Crystal  Space group  System  Theory  Lowest static frequency in the superlattice at 300 K by SCPH in a potential corrected to PBEsol [cm⁻¹]  Static frequency of the softest mode that doubles the cell at 300 K by SCPH in a potential corrected to PBEsol [cm⁻¹]  Static frequency of the lowest optical mode at Γ at 300 K by SCPH in a potential corrected to PBEsol [cm⁻¹]  Anharmonicity σ, with zero-point motion, at 300 K by SCPH in a potential corrected to PBEsol  Volume at 300 K by SCPH in a potential corrected to PBEsol [Å³ per atom]  Vibrational free energy at 300 K by SCPH in a potential corrected to PBEsol [meV per atom]
lithium aluminum disulfide (LiAlS2)  P212121  temperature: 300  self-consistent phonons (a learned potential corrected by PBEsol, on DFT's structure as the potential relaxed it when warm)  50  53  67  0.25  20.43  16.2